First-principles data

Fe3Al2Si (space group P-3m1, No. 164) by DFT (r2SCAN) → volume of the unit cell (6 atoms) 67.14 Å³
CrPt6Au (space group P4/mmm, No. 123) by DFT (r2SCAN) → cell volume 122.4 Å³, number of atoms in the cell 8
FeCoPt6 (space group Fm-3m) by DFT (PBEsol) → conventional cell volume (Z = 4) 454.2 Å³
Sr3CaZn2 (space group P4/mmm) by SevenNet-0 (machine-learned potential) → conventional cell volume 219.0 Å³, number of formula units Z 1
ordered Zr0.75Hf0.25O2 (space group P-4m2, No. 115) by DFT (PBEsol) → cell volume V (12 atoms) 132.2 Å³, volume per atom 11.02 Å³
Sc2B (space group Cmcm) by DFT (r2SCAN) → cell volume (12 atoms) 210.5 Å³
Mn2Co3Al (space group Cmmm, No. 65) by hybrid DFT (HSE06) (remark: doubtful) → conventional cell volume 160.7 Å³, number of atoms in the cell 12
BaAu2Si2 (space group Fmmm, No. 69) by SevenNet-0 (machine-learned potential) → cell volume (20 atoms) 436.6 Å³
rock-salt LiCl (space group Fm-3m) by DFT (r2SCAN) → unit cell volume 132.0 Å³, number of atoms in the cell 8
Mg2Cu (space group I4/mcm, No. 140) by DFT (r2SCAN) → unit cell volume (Z = 4) 213.4 Å³
BaCoF6 (space group R-3m, No. 166) by DFT (r2SCAN) → volume of the unit cell (hexagonal axes, 24 atoms) 335.9 Å³
NaNbO2 (space group R3m) by DFT (PBEsol) → cell volume V (hexagonal axes, Z = 3) 131.0 Å³
Mg2Zn3Te5 (space group I-4m2) by DFT (r2SCAN) → cell volume V 612.2 Å³, number of formula units Z 2
half-Heusler MnNiSb (space group F-43m) by PBE+U → volume of the conventional unit cell (Z = 4) 221.3 Å³
hafnium digermanide (space group P6222, No. 180) by DFT (r2SCAN) → unit cell volume (9 atoms) 158.2 Å³
BaZrP2O8 (space group P-3m1, No. 164) by DFT (LDA) → cell volume V (12 atoms) 173.8 Å³
ordered Ge0.2Si0.8C (space group Cm, No. 8) by GFN1-xTB (tight binding) → conventional cell volume (20 atoms) 229.2 Å³
Ag6TeSe6 (space group R-3m) by DFT (r2SCAN) → unit cell volume (hexagonal axes, 39 atoms) 944.6 Å³, volume per atom 24.22 Å³
terbium(III) phosphate (space group I41/amd, No. 141) by HSE06+D3 → unit cell volume 284.4 Å³, number of atoms in the cell 24, volume per atom 11.85 Å³
TaVGe (space group P-62m, No. 189) by hybrid DFT (HSE06) → unit cell volume 138.7 Å³, number of atoms in the cell 9
PbSi7C8 (space group R3m) by GFN1-xTB (tight binding) → unit cell volume (hexagonal axes, 48 atoms) 572.8 Å³
LiAuZn2Ge (space group I4mm) by DFT (PBEsol) → unit cell volume 169.7 Å³, number of atoms in the cell 10
MnNbGaC (space group P-6m2, No. 187) by PET-OMat-S (machine-learned potential) → unit cell volume (Z = 2) 103.7 Å³
TiNi2Zn (space group Fm-3m, No. 225) by DFT (r2SCAN) → volume of the conventional unit cell 196.3 Å³, number of atoms in the cell 16, volume per atom 12.27 Å³
Nb3Au (space group P4/mmm, No. 123) by PET-OMAD-S (machine-learned potential) → unit cell volume (4 atoms) 69.51 Å³
diamond cubic elemental silicon (space group Fd-3m, No. 227) by SevenNet-0 (machine-learned potential) → unit-cell volume (8 atoms) 163.1 Å³
AlB4N5 (space group R3m) by PBEsol+D4 → unit cell volume (hexagonal axes, 30 atoms) 200.4 Å³
ZrSe5 (space group Cmcm, No. 63) by r2SCAN+D4 → volume of the conventional unit cell 639.8 Å³, number of atoms in the cell 24, volume per atom 26.66 Å³
InAl4P3Sb2 (space group R3m) by hybrid DFT (HSE06) → volume of the conventional unit cell (hexagonal axes) 745.4 Å³, number of formula units Z 3
MnP-type nickel monosilicide (space group Pnma, No. 62) by optB88-vdW → volume of the unit cell (Z = 4) 98.72 Å³, volume per atom 12.34 Å³
Ba2CrTiSe6 (space group P-3m1, No. 164) by r2SCAN+rVV10 → unit cell volume (10 atoms) 252.4 Å³
Sc3Ni4Si4 (space group Immm) by DFT (r2SCAN) → volume of the conventional unit cell 318.6 Å³, number of formula units Z 2